According to RPBE, the (10-12) facet of intermetallic Ta2Co3Ga [P63/mmc] has an adsorption energy of N by RPBE of -1.08 eV.